According to r2SCAN+U, Ba2TiMoO6 [I4/mmm] has a calculated minimum direct band gap of 0.43 eV.